With r²SCAN+D3(BJ), we obtain for TaRe3S5Te3 (Pm) a unit cell volume of 248.5 Å³, a number of atoms in the cell of 12 and a volume per atom of 20.71 Å³.

Calculations on Y2CuGaTe4 (R3m) with r²SCAN+rVV10 yield a unit cell volume (hexagonal axes) of 700.8 Å³ and a number of atoms in the cell of 24.

With optB86b-vdW, we obtain for monoclinic CuBi (P2<sub>1</sub>/c) a unit cell volume (24 atoms) of 559.9 Å³.

With PET-OMat-S+D3(BJ) (machine-learned potential), we obtain for monoclinic P<sub>4</sub>S<sub>5</sub> (P2<sub>1</sub>/m) a unit cell volume of 396.9 Å³ and a number of atoms in the cell of 18.

Calculations on cubic WCo<sub>2</sub> (Fd-3m) with DFT-PBEsol yield a unit cell volume (24 atoms) of 278.5 Å³ and a volume per atom of 11.60 Å³.

With DFT-r2SCAN, we obtain for TaVO5 (P2/m) a volume of the unit cell (14 atoms) of 213.0 Å³ and a volume per atom of 15.22 Å³.

With DFT-r2SCAN, we obtain for Mn2Fe2Ir4B (P4/mmm) a unit cell volume of 117.5 Å³ and a number of formula units Z of 1.

Calculations on cubic SrHfO3 (Pm-3m) with CHGNet 0.3.0 (machine-learned potential) yield a volume of the conventional unit cell of 71.18 Å³ and a number of formula units Z of 1.

Calculations on La2Pd2PBiO2 (P4mm) with SevenNet-0 (machine-learned potential) (remark: doubtful: it relaxed to a cell whose proportions differ from the given one's by over 8%) yield a unit cell volume of 166.6 Å³ and a number of atoms in the cell of 8.

Calculations on zinc-blende GaSb (F-43m) with DFT-PBE yield a volume of the conventional unit cell (Z = 4) of 239.5 Å³ and a volume per atom of 29.94 Å³.

Calculations on fergusonite LuNbO<sub>4</sub> (C2/c) with DFT-HSE06 yield a volume of the conventional unit cell (Z = 4) of 285.1 Å³ and a volume per atom of 11.88 Å³.

With PET-OMat-S (machine-learned potential), we obtain for SrBiSbO6 (P312) a unit cell volume (9 atoms) of 143.2 Å³.

Calculations on monoclinic Ni<sub>2</sub>Co<sub>3</sub>O<sub>8</sub> (C2/m) with DFT-r2SCAN yield a volume of the unit cell of 239.7 Å³, a number of formula units Z of 2 and a volume per atom of 9.220 Å³.

Calculations on rhombohedral MgAl<sub>12</sub> (R-3) with DFT-r2SCAN yield a unit-cell volume (hexagonal axes, 39 atoms) of 636.5 Å³.

With SevenNet-0 (machine-learned potential), we obtain for tetragonal Ti<sub>5</sub>Ni<sub>3</sub> (P4/mmm) a volume of the conventional unit cell of 113.1 Å³ and a number of atoms in the cell of 8.

With r²SCAN+U, we obtain for CrVO4 (Pnma) a conventional cell volume (24 atoms) of 276.7 Å³ and a volume per atom of 11.53 Å³.

With DFT-r2SCAN, we obtain for trigonal V<sub>2</sub>O (P-3m1) a cell volume (Z = 1) of 31.17 Å³.

With DFT-r2SCAN, we obtain for triclinic KC<sub>2</sub>O<sub>2</sub>N<sub>5</sub> (P-1) a unit cell volume (40 atoms) of 520.4 Å³ and a volume per atom of 13.01 Å³.

Calculations on tetragonal Ag<sub>16</sub>GaAl<sub>8</sub>B<sub>7</sub>S<sub>32</sub> (I-4) with B3LYP yield a unit-cell volume (128 atoms) of 2548 Å³ and a volume per atom of 19.91 Å³.

With PBE+U, we obtain for tetragonal SnSrTi<sub>2</sub>O<sub>6</sub> (P4mm) (remark: doubtful: it relaxed to a cell whose proportions differ from the given one's by over 8%) a unit cell volume (10 atoms) of 124.9 Å³.

Calculations on tetragonal Ru<sub>2</sub>AlP (P4/mmm) with SCAN yield a volume of the unit cell (Z = 1) of 50.37 Å³.

Calculations on LiCa4Ga3N6 (Im-3m) with DFT (LDA) yield a unit cell volume of 420.4 Å³, a number of atoms in the cell of 28 and a volume per atom of 15.01 Å³.

With EAM (force field), we obtain for tetragonal Mg<sub>4</sub>AuAl (I422) (remark: doubtful: it relaxed to a cell whose proportions differ from the given one's by over 8%) a cell volume (12 atoms) of 253.2 Å³.

Calculations on orthorhombic Pb<sub>5</sub>S<sub>3</sub>SeTe (Imm2) with MACE-MPA-0 (machine-learned potential) yield a unit-cell volume of 590.5 Å³ and a number of formula units Z of 2.

With PET-OMAD-S (machine-learned potential), we obtain for Al3GaPSb3 (Amm2) a unit cell volume of 426.9 Å³ and a number of atoms in the cell of 16.

With DFT-PBEsol, we obtain for cubic CoMn<sub>7</sub> (Fm-3m) (remark: not the ground state; doubtful) a volume of the conventional unit cell (32 atoms) of 328.7 Å³ and a volume per atom of 10.27 Å³.

Calculations on BeZn2S3 (Imm2) with DFT-HSE06 yield a volume of the conventional unit cell of 214.8 Å³ and a number of formula units Z of 2.

Calculations on cubic LiScPt<sub>2</sub> (Fm-3m) with DFT-r2SCAN yield a unit-cell volume of 248.3 Å³ and a number of formula units Z of 4.

With r²SCAN+rVV10, we obtain for TlLu2CuS4 (Cmcm) a cell volume (32 atoms) of 690.2 Å³.

With PBE+D3(BJ), we obtain for orthorhombic ScB<sub>6</sub>N<sub>7</sub> (Fmm2) a volume of the conventional unit cell of 520.0 Å³, a number of formula units Z of 4 and a volume per atom of 9.285 Å³.

Calculations on Ta5Ge2As (I4/mcm) with r²SCAN+rVV10 yield a cell volume (32 atoms) of 522.2 Å³.

With DFT-PBEsol, we obtain for tetragonal Sc<sub>2</sub>MnGe<sub>2</sub> (P4/mbm) (remark: not the ground state) a cell volume of 170.1 Å³, a number of formula units Z of 2 and a volume per atom of 17.01 Å³.